- Na4BrCl3 (Amm2, #38): DFT-PBEsol volume of the unit cell 512.8 Å³, number of formula units Z 2
- PbFe7(SO4)8(OH)7·H2O (P1, #1): r2SCAN+U+rVV10 volume of the unit cell 694.2 Å³, number of atoms in the cell 65, volume per atom 10.68 Å³